Calculated properties

Au3Ge2Sb2 (C2/m) by r²SCAN → stiffness matrix element C11 80.9 GPa, stiffness matrix element C12 62.8 GPa, stiffness matrix element C13 52.4 GPa, stiffness matrix element C22 108 GPa, stiffness matrix element C23 72.4 GPa, stiffness matrix element C33 117 GPa
monoclinic SiTeS (C2/m) by r2SCAN+rVV10 → total magnetic moment per atom 0.00 μ_B/atom
tetragonal Ba2CuTeO6 (I4/mmm) by HSE → maximum local magnetic moment 0.77 μB, μ0M 0.00 T, min(E_non-FM) − EFM -19 meV per magnetic atom
monoclinic Sc6Bi5Sb (C2/m) by r2SCAN+rVV10 → imaginary part of the interband dielectric function at 3 eV 16, imaginary part of the interband dielectric function at 5 eV 8.1
trigonal CaBiIrO6 (P-31c) by r²SCAN → volume dependence of the magnetic moment, ∂ln m/∂ln V -0.38, bulk modulus (K) 89.7 GPa
amorphous Sn52In48 oxide by r2SCAN+rVV10 (remark: a learned potential made the glass) → mass density ρm 6.70 g cm⁻³
β-HfB2O5 by vdW-DF2 → enthalpy of formation -3.01 eV atom⁻¹
monoclinic Mn3Cr(PO4)4 (Pm) by r2SCAN+U → electron effective mass mn* (density of states) 4.0 m_0, NC (300 K) 2e+20 cm^-3, energy distance to the next-lowest conduction band with the same spin orientation 0.22 eV, opposite-spin CB edge relative to the overall CB minimum 0.26 eV, hole effective mass mp* 2.5 m_0, hole density-of-states effective mass 5.8 m_0